Simulation summary

At the r2SCAN with spin–orbit coupling level, Ag2AlFeO4 (P-3m1) shows an anisotropy energy E_ani of 0.15 meV per magnetic atom.